Simulation summary

Q: What does r²SCAN give for Sr<sub>6</sub>Au(CN<sub>2</sub>)<sub>2</sub>N<sub>3</sub> (space group P2<sub>1</sub>2<sub>1</sub>2, No. 18)?
A: The band gap E<sub>g</sub> neglecting spin-orbit coupling (r2SCAN) is 1.27 eV.

Q: What does r²SCAN give for the rubidium cerium copper selenide RbCeCuSe<sub>3</sub> (space group Cmcm, No. 63)?
A: The band gap E<sub>g</sub> neglecting spin-orbit coupling (r2SCAN) is 0.79 eV.

Task: estimate the r²SCAN result for V3Ni5Sb5 (space group C2).
Answer: band gap E<sub>g</sub> neglecting spin-orbit coupling (r2SCAN) 0.47 eV

Task: estimate the r²SCAN result for Cs<sub>2</sub>P<sub>2</sub>S<sub>6</sub> (space group Immm, No. 71).
Answer: band gap E<sub>g</sub> neglecting spin-orbit coupling (r2SCAN) 2.16 eV

Task: estimate the r²SCAN result for Cs2PdF6 (space group Fm-3m).
Answer: band gap E<sub>g</sub> neglecting spin-orbit coupling (r2SCAN) 2.82 eV

Task: estimate the r²SCAN result for the potassium silver bromide KAgBr<sub>6</sub> (space group P-1, No. 2).
Answer: band gap E<sub>g</sub> neglecting spin-orbit coupling (r2SCAN) 1.19 eV

Q: What does r²SCAN give for CuTaPS<sub>5</sub> (space group P-1, No. 2)?
A: The band gap E<sub>g</sub> neglecting spin-orbit coupling (r2SCAN) is 0.45 eV.

Q: What does r²SCAN give for the lithium actinium plutonium oxide LiAcPuO<sub>6</sub> (space group P312, No. 149)?
A: The band gap E<sub>g</sub> neglecting spin-orbit coupling (r2SCAN) is 0.40 eV.